Simulation summary

We ran DFT (r2SCAN) on uranium vanadium boride (UVB4) (Pbam, no. 55) and found that its single-crystal elastic constant C44 is 239 GPa, its single-crystal elastic constant C55 is 241 GPa and its single-crystal elastic constant C66 is 256 GPa.
When FrYSe2 (R-3m) is calculated with r²SCAN+rVV10, the energy above hull (E_hull) is 0.0 meV atom⁻¹, the ρ_calc is 5.95 g/cm³ and the formation energy with SOC is -2.002 eV/atom.
We ran DFT (r2SCAN) on calcium orthostannate (P4_2/ncm, no. 138) and found that its electric field gradient Vzz at Ca is 2.40 ×10²¹ V/m², its calcium electric field gradient (EFG) asymmetry parameter is 0.53, its magnitude of the Ca quadrupole coupling constant is 2.37 MHz, its highest zero-field quadrupole resonance frequency of the Ca nuclei is 0.493 MHz, its electric field gradient Vzz at Sn is -8.64 ×10²¹ V/m² and its tin electric field gradient (EFG) asymmetry parameter is 0.52.
When V3S2 (I4/mmm) is calculated with r²SCAN+rVV10, the exfoliation energy is 32.4 meV/Å², the E_exf is 63 meV atom⁻¹, the monolayer DOS at EF is 0.60 per eV per atom, the work function of the layer is 4.48 eV and the net moment μ_net of the free-standing layer is 0.75 μB per formula unit.
When strontium palladium phosphide (SrPdP2) (Cmcm, no. 63) is calculated with DFT (r2SCAN), the volume-normalized absorption cross section of a small nanosphere in water (400–700 nm) is 27 μm²/μm³ and the volume-normalized absorption cross section of a small nanosphere in water (700–1350 nm) is 6.7 μm²/μm³.
We ran DFT (r2SCAN) on beta′-AuZn and found that its vibrational free energy at 50 K is 16 meV atom⁻¹, its vibrational free energy at 100 K is 7 meV atom⁻¹, its vibrational free energy at 200 K is -26 meV atom⁻¹, its vibrational free energy at 298 K is -71 meV atom⁻¹, its vibrational free energy at 600 K is -252 meV atom⁻¹ and its vibrational free energy at 1000 K is -553 meV atom⁻¹.
We ran DFT (r2SCAN) on the La-Pt-Au-In compound LaPtAuIn2 (P4/nmm, no. 129) and found that its lightness in the CIE L*a*b* color space is 79, its a* (CIELAB colour) is 0.00, its CIELAB b* (+ yellow, − blue) is 13 and its chroma in the CIE L*a*b* colour space is 13.
When C16H8Br4I3S12 (P-1, no. 2) is calculated with r²SCAN+rVV10, the volume-normalized absorption cross section of a small nanosphere in water (400–700 nm) is 5.3 μm²/μm³ and the volume-normalized absorption cross section of a small nanosphere in water (700–1350 nm) is 2.0 μm²/μm³.
When amorphous C40Si38N22 at 2.234 g/cm³ is calculated with r²SCAN+rVV10 (remark: a learned potential made the glass; this method failed its lab check; its conductivities tend to be low), the κAF at 600 K is 1.18 W m⁻¹ K⁻¹.
When zirconium ruthenium iodide (ZrRuI6) (P31m, no. 157) (T = 600 K) is calculated with r²SCAN+rVV10, the median heat-carrier speed in the most thermally conductive direction is 1.5 km/s and the median phonon lifetime (heat-carrying modes, κ_max direction) is 4.8 ps.
When O on P's site in MgSiAsP (Cc) (in the growth that favours it most) is calculated with r²SCAN with HSE06 band edges, the defect formation energy of the +1 charge state for EF at the valence band edge is 1.20 eV, the defect formation energy of the 0 charge state for EF at the valence band edge is 2.24 eV and the defect formation energy of the -1 charge state for EF at the valence band edge is 3.62 eV.
When the Ta-Mn-Fe-Ru compound Ta2MnFeRu4 (I4/mmm, no. 139) is calculated with PET-OMat-S (machine-learned potential), the formation energy per atom is -0.2 eV/atom.
When the Fe-Ni compound Fe3Ni (I4/mmm, no. 139) is calculated with DFT (r2SCAN), the spectral extent of optical hyperbolicity is 0.00 eV and the average interband ε₂ between 800 and 2500 nm is 25.
When the Sc-Cu-Al compound Sc3CuAl (Cmcm, no. 63) is calculated with DFT (r2SCAN), the N(EF) is 0.68 per eV per atom.
We ran DFT (r2SCAN) on silver antimonide (Ag3Sb) (Pmmn, no. 59) and found that its shear modulus is 19 GPa and its Young's modulus is 53 GPa.
We ran DFT (r2SCAN) on Sr2NiIn2Sn4 (I4/mmm) and found that its lightness in the CIE L*a*b* color space is 86, its a* (CIELAB colour) is 1, its CIELAB b* (+ yellow, − blue) is 4 and its chroma in the CIE L*a*b* colour space is 4.
We ran r²SCAN+U+rVV10 on Na2Mn2(C2O4)3·2H2O (P2_1/c, no. 14) and found that its ∂Eg/∂p is -113 meV/GPa, its calculated derivative of the band gap with respect to ln V is 2.81 eV, its calculated volume deformation potential of the minimum direct band gap is 2.68 eV, its volume dependence of the magnetic moment, ∂ln m/∂ln V is 0.01 and its bulk modulus B is 24.9 GPa.
When YScH2Cl4 (P-6m2, no. 187) is calculated with r²SCAN+rVV10, the calculated minimum direct band gap is 3.43 eV.
We ran r²SCAN+U on Ni2Fe3W(PO4)6 (R3, no. 146) and found that its incompressibility is 144 GPa.
We ran DFT (r2SCAN) on iron cobalt silicide (Fe2CoSi) (P4mm, no. 99) and found that its formation energy per atom is -0.2 eV/atom.
When the Au-Zn compound Au5Zn (P-62m, no. 189) is calculated with DFT (PBEsol), the formation energy per atom is -0.1 eV/atom.
When the Ba-Ag-Zn-Al compound Ba2AgZn3Al4 (P-4m2, no. 115) is calculated with DFT (r2SCAN) (remark: metallic, and in good metals electrons carry most of the heat), the B/G is 1.87, the P-wave velocity VP is 4.25 km/s, the S-wave velocity VS is 2.38 km/s, the average elastic wave velocity vm is 2.65 km/s, the ΘD is 278 K and the κph,min is 0.62 W m⁻¹ K⁻¹.
We ran r²SCAN+rVV10 on CrPSe2S2 (C2/m, no. 12) and found that its single-crystal elastic constant C46 is -1.0 GPa.
When InAl3N3Sb (Cm, no. 8) is calculated with DFT (PBEsol), the N(E) within ~0.2 eV of EF is 0.258 states/eV per atom.